Computed values

When Li2Ni4TeO8 in I4/mmm, No. 139 is calculated with a study of an altermagnet's splitting in HSE06 (with r2SCAN+U's k-mesh correction), the average altermagnetic spin splitting (HSE06) is 0.018 eV.

We ran a study of an altermagnet's splitting in HSE06 (with r2SCAN+rVV10's k-mesh correction) on Rb2OsTaO6 in Imma, No. 74 and found that its average altermagnetic spin splitting (HSE06) is 0.036 eV.

We ran a test of r2SCAN+U's magnetic order (no splitting calculated) on Li2CrF6 in P21/c, No. 14 and found that its average altermagnetic spin splitting (HSE06) is 0.000 eV.

We ran a study of an altermagnet's splitting in HSE06 (with r2SCAN+U's k-mesh correction) on cobaltic fluoride (CoF3) in Pnma, No. 62 and found that its average altermagnetic spin splitting (HSE06) is 0.012 eV.

We ran a test of r2SCAN+U's magnetic order (no splitting calculated) on szmikite (MnSO4·H2O) and found that its average altermagnetic spin splitting (HSE06) is 0.000 eV.

We ran a study of an altermagnet's splitting in HSE06 (with r2SCAN+rVV10's k-mesh correction) on Co2I3Cl in P42nm (remark: from a coarse k-mesh) and found that its average altermagnetic spin splitting (HSE06) is 0.009 eV.

When Ni5SbO8 in Immm, No. 71 is calculated with a test of r2SCAN+U's magnetic order (no splitting calculated), the average altermagnetic spin splitting (HSE06) is 0.000 eV.

When CsCuCoF6 in C2/c, No. 15 is calculated with a test of r2SCAN+U's magnetic order (no splitting calculated), the average altermagnetic spin splitting (HSE06) is 0.000 eV.

When Mg4Ni2GeO8 in I4/mmm, No. 139 is calculated with a study of an altermagnet's splitting in HSE06 (with r2SCAN's k-mesh correction) (remark: from a coarse k-mesh), the average altermagnetic spin splitting (HSE06) is 0.068 eV.

We ran a study of an altermagnet's splitting in HSE06 (with r2SCAN+U's k-mesh correction) on CuNi(BO3)F in Pc (remark: from a coarse k-mesh) and found that its average altermagnetic spin splitting (HSE06) is 0.016 eV.

We ran a study of an altermagnet's splitting in HSE06 (with r2SCAN+U+rVV10's k-mesh correction) on Ni2CrO5 in I41/amd, No. 141 (remark: from a coarse k-mesh) and found that its average altermagnetic spin splitting (HSE06) is 0.071 eV.

We ran a test of r2SCAN+U's magnetic order (no splitting calculated) on potassium trifluorochromate(II) (KCrF3) in I4/mcm, No. 140 and found that its average altermagnetic spin splitting (HSE06) is 0.000 eV.